compound & symmetry & system & theory & remark & energy barrier for H$_2$(ads) dissociation from a machine learning force field (MLFF), with structures optimised by the same model [eV] & E$_{TS}$ for H$_2$ dissociation (relaxed and evaluated with an ML potential) [eV] & dissociative adsorption energy of H$_2$ with fragments on neighboring sites, relaxed and evaluated with a machine-learned potential [eV] \\
\hline
Ni6GaGe2Sb & Pmc21 & (010) surface & PET-MAD, on structures that it relaxed and DFT didn't & on (010), next to Ni & 0.17 & -0.04 & -0.96 \\